{"formula": "IrNiSb", "sg": "P4/nmm", "xc": "r2SCAN", "average QTAIM atomic volume of Ni [Å^3]": 11.1, "average QTAIM atomic volume of Ir [Å^3]": 19.3, "average QTAIM atomic volume of Sb [Å^3]": 15.9}
{"formula": "NbTiSr2O6", "sg": "P4/mmm", "xc": "r2SCAN+U", "bulk modulus B0 [GPa]": 187}
{"formula": "VPt8", "sg": "I4/mmm", "case": "(110) surface, ending in 3 Pt over VPt2", "xc": "r2SCAN", "change in distance of the outermost Pt atoms from the slab midplane on relaxation [Å]": -0.06}
{"formula": "UAuNaTe3", "sg": "Cmcm", "xc": "r2SCAN+rVV10", "ΔHf [eV per atom]": -0.83}
{"formula": "Si2Te3", "sg": "C2/c", "case": "(310) facet", "xc": "r2SCAN", "γ_surf [J/m^2]": 0.05}
{"formula": "Pd3Co5", "sg": "I4/mmm", "case": "point defect Co(Pd) (q = 0) (next to 10 Co and 2 Pd), 32 atoms/cell", "xc": "optB86b-vdW", "density of states N(E) averaged over approximately EF ± 0.4 eV [states/eV per atom]": 1.159, "spin polarisation of the electronic states near the Fermi level [%]": -70.12, "net magnetic moment of the simulation cell (spin only) [μ_B]": 40.06, "largest local magnetic moment (spin contribution) [μ_B]": 1.795}
{"formula": "cubic Na2S", "case": "point defect V(S), at the chemical potential limit most favorable to the defect", "xc": "r2SCAN with HSE06 band edges", "remark": "further charges may be stable", "formation energy for EF in the middle of the band gap [eV]": -0.01}
{"formula": "Al5Ba5Si", "sg": "P-6m2", "xc": "r2SCAN", "wavelength of the dip in reflectivity [nm]": 500, "minimum reflectance of the dip [%]": 45}
{"formula": "monoclinic NiP2", "sg": "C2/c", "xc": "r2SCAN", "lowest Γ-point phonon frequency excluding acoustic modes (imaginary reported as negative) [cm^-1]": 121.1, "average κL at 300 K [W/m·K]": 45.12, "average lattice thermal conductivity of the isotopically pure crystal at 300 K [W/m·K]": 47.39}
{"formula": "AgTeO4", "sg": "P21/c", "xc": "r2SCAN", "VB1–VB2 splitting in the spin channel of the VBM [eV]": 0.00}
{"formula": "bilayer LiOH", "xc": "r2SCAN+rVV10", "W_sep [J/m^2]": 0.303, "interlayer shear force constant per unit area [GPa/nm]": 6.02, "vertical gap between the layers' outermost atomic centres [Å]": 0.581}
{"formula": "TaSc5C4", "sg": "C2/m", "xc": "r2SCAN", "total DOS at the Fermi energy calculated with SOC [per eV per atom]": 0.31, "SOC-corrected cohesive energy [eV per atom]": 6.48}